Formula	Symmetry	Functional	Mean distance from O to its 4 nearest neighbours [Å]	Mean distance from S to its 4 nearest neighbours [Å]
Mg2ZrS3O	Cm	DFT-r2SCAN	2.308	2.565